Simulation summary

## rubidium hafnium chloride (space group R-3)
GGA-PBEsol results
mean atomic volume: 28.6 Å3/atom

## Fe2NiPd6 (space group Fmmm)
r2SCAN meta-GGA results
plasma frequency ω_p: 5.59 eV
rms band velocity at the Fermi level: 5.80 ×10⁵ m/s
ρ_0 × λ: 11.9 ×10⁻¹⁶ Ω m²
ω_p,min: 5.43 eV
maximum plasma frequency: 5.76 eV
ρλ product along the best axis: 11.1 ×10⁻¹⁶ Ω m²

## C10H16Ag2I4N4 (space group P-1), electrons
HSE06 with spin–orbit coupling results
Seebeck coefficient (1e+18 cm⁻³ doping, 300 K): -588 uV/K
Seebeck coefficient (1e+19 cm⁻³ doping, 300 K): -391 uV/K
Seebeck coefficient (1e+20 cm⁻³ doping, 300 K): -204 uV/K
Seebeck coefficient (1e+21 cm⁻³ doping, 300 K): -56 uV/K

## CeSe2I2 (space group C2/m)
r2SCAN+rVV10 results
valence band effective density of states N_v at 300 K: 4.9e+20 per cm³
energy offset between the first and second valence bands: 0.15 eV

## Hf4RhIn (space group P4/mmm), +1.2% biaxial strain in the (001) plane
GGA-PBEsol results
density of states within about 0.2 eV of the Fermi energy: 0.670 states/eV per atom
E_strained − E_unstrained: 1.879 meV atom⁻¹
average in-plane stress (σ_xx + σ_yy)/2 (tensile > 0): 1.314 GPa

## Ac(NO3)(OH)2 (space group P21)
r2SCAN+rVV10 results
effective hole mass for density of states calculations: 9.9 m₀
valence band effective density of states N_v at 300 K: 7.8e+20 per cm³
energy offset between the first and second valence bands: 0.03 eV

## BaZnOTe (space group P63mc)
r2SCAN+rVV10 shifted to the HSE06 gap results
energy at which direct absorption first reaches 1 per micrometre: 2.83 eV
calculated absorption edge offset above E_g: 0.02 eV
energy at which direct absorption first reaches 10 per micrometre: 3.31 eV
direct-transition absorption coefficient α(589 nm): 0.00 per μm
limiting efficiency of a 0.5-micrometre-thick solar cell based on the direct absorption spectrum: 6.6 %

## La8SiSe4S3 (space group R-3m)
r2SCAN+rVV10 results
⟨V_Bader⟩(La): 23.2 Å3
⟨V_Bader⟩(Si): 33.9 Å3
⟨V_Bader⟩(Se): 33.2 Å3
⟨V_Bader⟩(S): 28.6 Å3

## Na2ZnGeO4 (space group Pc), (011) surface
r2SCAN meta-GGA results
remark: may be polar
specific surface energy: 0.78 J/m²

## HgGa4As4S (space group R3m)
r2SCAN+rVV10 results
lattice thermal conductivity κ_a at 300 K from r2SCAN BTE calculations: 7.88 W/m-K
lattice contribution to the thermal conductivity along b at 300 K (Boltzmann transport, r2SCAN meta-GGA): 7.88 W/m-K
lattice thermal conductivity along the c axis at 300 K (BTE, r2SCAN): 1.88 W/m-K
r2SCAN BTE mean free path Λ_50 at 50% thermal conductivity accumulation at 300 K: 25.6 nm
average lattice thermal conductivity κ_L at 300 K without isotope scattering (Boltzmann transport equation, r2SCAN): 5.96 W/m-K
four-phonon contribution to the total scattering rate of heat-carrying phonons at 300 K (BTE, r2SCAN): 20.1 %

## C4H6Mn2O6 (space group P21/c)
r2SCAN+U+rVV10 results
bulk elastic modulus: 41 GPa

## Sc4AsPSe2 (space group P2/m)
r2SCAN meta-GGA results
resistivity × MFP, worst axis: 22.7 ×10⁻¹⁶ Ω m²

## Hf5Si3 on Si(001), with segregated S
r2SCAN with HSE06 band edges results
remark: this method failed its lab check
n-SBH: 0.29 eV
p-SBH: 0.83 eV

## La2IrAg (space group Pnma)
r2SCAN meta-GGA results
principal EFG component V_zz at the La site: 6.71 ×10²¹ V/m²
La quadrupolar coupling constant C_Q (absolute value): 33.4 MHz
highest La NQR frequency: 6.69 MHz
principal EFG component V_zz at the Ag site: 2.76 ×10²¹ V/m²
EFG asymmetry parameter η at the Ag site: 0.23

## KSr2SbBr8 (space group P2/m)
r2SCAN+rVV10 results
E_form: -1.70 eV per atom

## face-centered cubic Au(111)/B1 LiH(100) interface
r2SCAN+rVV10 results
shortest interfacial contact distance: 1.75 Å
interface dipole (ID): 1.62 eV